* V7O13 (P1): r2SCAN+U net magnetic moment 0.5 μB per atom
* scandium(III) telluride (#148): r2SCAN+rVV10 energy above hull 0.0 meV/atom, cohesive energy 4.63 eV/atom, density 5.24 g/cm³, formation energy with spin-orbit coupling -1.433 eV/atom [measured: Sc2Te3 (hexagonal): density 5.29 g/cm³ (298 K); Sc2Te3 (phase not stated): cohesive energy 4.38 eV per atom (heats of formation)]
* LiBH4 (Pnma): r²SCAN energy above hull 0.0 meV/atom, cohesive energy 3.23 eV/atom, density 0.70 g/cm³ [measured: density 0.666 g/cm³]
* HfFe6Ga6 (#71): r²SCAN density of states within about 0.4 eV of the Fermi level 0.458 states/eV per atom, spin polarisation near the Fermi level 1.37 %, largest spin moment on one atom 2.548 μB
* zircon-type terbium arsenate: r²SCAN rms displacement along one axis at 0 K (Tb) 0.030 Å, rms displacement along one axis at 0 K (As) 0.033 Å, rms displacement along one axis at 0 K (O) 0.058 Å
* SrCdO2 (Pnma): r²SCAN shear modulus 50 GPa, Young's modulus 129 GPa
* LiTlReCl6 (#163): r2SCAN+rVV10 quadrupole coupling size (Cl) 29.3 MHz, highest NQR line (Cl) 14.8 MHz
* Ni2AgAl3 (#123): AM05 volume 13 Å³ per atom
* PdAl (#198), Pt on the Pd site (Pt_Pd), on 1 of 16 sublattice sites: PET-OMat-S (machine-learned potential) substitution energy -0.4 eV
* Bi2STeI2 (P3m1): rVV10 hole mass (harmonic mean over directions) 0.787 m_e, shear modulus (Hill average) 11.41 GPa, Young's modulus (Hill average) 29.61 GPa, elastic constant C11 48.28 GPa, elastic constant C12 21.00 GPa
* LaPt2Si3 (I4/mmm): r²SCAN electrons per atom (filled shells, Si 3p) 2.8, band centre from the Fermi level (filled shells, Si 3p) -3.85 eV
* C4H14F5InN2 (#72), hole carriers: r2SCAN + SOC (remark: The holes are so heavy that they may hop rather than move in bands, which the calculation assumes) Seebeck coefficient at 600 K (doping 1e+18 per cm³) 837 μV/K, Seebeck coefficient at 600 K (doping 1e+19 per cm³) 639 μV/K, Seebeck coefficient at 600 K (doping 1e+20 per cm³) 440 μV/K, Seebeck coefficient at 600 K (doping 1e+21 per cm³) 241 μV/K